Computed values

When Ba2CaUO6 in P21/c is calculated with r2SCAN, the Cv (T = 50 K) is 56 J/(mol K), the Cv (T = 100 K) is 116 J/(mol K), the Cv (T = 200 K) is 183 J/(mol K), the Cv (T = 298 K) is 212 J/(mol K), the Cv (T = 600 K) is 238 J/(mol K) and the Cv (T = 1000 K) is 245 J/(mol K).